{"compound": "rhombohedral cadmium cyanamide", "space_group": "R-3m", "system": "(11-20) biaxial strain, ε = -1.5%", "method": "PET-OMat-S (machine-learned potential)", "mean lattice thermal conductivity at 300 K [W/(m K)]": 4.915, "lattice thermal conductivity across the c axis at 300 K [W/(m K)]": 4.521, "lattice thermal conductivity along the c axis at 300 K [W/(m K)]": 5.704, "mean lattice thermal conductivity at 300 K with a single isotope of each element [W/(m K)]": 4.948}